Calculations on cubic TaKO3 with r²SCAN yield a cohesive energy including spin-orbit coupling of 6.30 eV per atom.

Calculations on MgNbIrCu (F-43m) with r²SCAN yield a cohesive energy including spin-orbit coupling of 4.87 eV per atom.

With r2SCAN+rVV10, we obtain for hexagonal C15H15Hf (P6_3/m) a cohesive energy including spin-orbit coupling of 5.09 eV per atom.

Calculations on monoclinic HfFeKS3 (P2_1/m) with r²SCAN yield a cohesive energy including spin-orbit coupling of 4.80 eV per atom.

With r²SCAN, we obtain for rhombohedral Pt3Ti2Mg2 (R3m) a cohesive energy including spin-orbit coupling of 4.87 eV per atom.

With r²SCAN, we obtain for tetragonal ordered Ta1.8Nb0.2O5 (I-4) a cohesive energy including spin-orbit coupling of 7.21 eV per atom.